triclinic Cu4(SO4)Se in P-1, triclinic | r2SCAN+rVV10 | unit cell volume: 1023 Å³ | number of atoms in the cell: 80
trigonal ZrTi3C2Se2 in P3m1, trigonal | PET-OMat-S (machine-learned potential) | unit cell volume (8 atoms): 114.3 Å³